First-principles data

Compound	Space group	Method	Result
Br2I4NbRb2	C2/m, monoclinic	r²SCAN+rVV10	electron effective mass me* along the b direction 0.98 m_0; electron mass parallel to the a-axis 1.4 m_0
CoHfO8Sr4	Cmmm, orthorhombic	r²SCAN+U	electron effective mass me* along the b direction 31 m_0; electron effective mass along [001] 48 m_0